BaSb₂O₆(101̄1) covered by TiAl₃(112) | r²SCAN+rVV10 (remark: this method failed a lab check: work of separation) | work of separation: 2.28 J m⁻²
Ga₃Al₂BAs₆ (#156), -0.8% biaxial strain in the (0001) plane | GFN1-xTB (tight binding) | volume: 21.1 Å³ per atom
TiPdPb (#216) | RPA@r²SCAN | formation energy: -0.39 eV atom⁻¹
Hf₃Pd₂Si₄ (#12) | DFT (r2SCAN) | PDOS(EF) of hafnium 5d orbitals per eV per atom of Hf: 0.70 | PDOS(EF) of palladium 4d orbitals per eV per atom of Pd: 0.16 | PDOS(EF) of silicon 3p orbitals per eV per atom of Si: 0.11